Ag3Mo on amorphous ZrO2; DFT-r2SCAN (remark: a learned potential made the glass; this method failed a lab check: effective work function on HfO₂); effective metal work function: 4.028 eV
benitoite-type TiBaSi<sub>3</sub>O<sub>9</sub>; B3LYP; elastic tensor component C<sub>33</sub>: 220 GPa; elastic tensor component C<sub>44</sub>: 59.2 GPa; elastic tensor component C<sub>66</sub>: 63.1 GPa
tetragonal In<sub>2</sub>AlCo<sub>5</sub> (I4/mmm, tetragonal); PBEsol+DMFT; largest screened d-shell local moment in the paramagnetic phase: 1.782 μ_B; largest instantaneous d-electron local moment: 1.947 μ_B
Ni2RhPt (P4/mmm); DFT-r2SCAN; color coordinate L*: 88; redness (a*): 0.00; yellowness (b*): 3; C*: 3